Calculated properties

r²SCAN+rVV10 run on PtS in R-3m finished: volume of the conventional unit cell (hexagonal axes) = 211.8 Å³, number of atoms in the cell = 12
MACE-MPA-0 (machine-learned potential) run on InAl3SbAs3 in Cm finished: volume of the conventional unit cell = 418.6 Å³, number of formula units Z = 2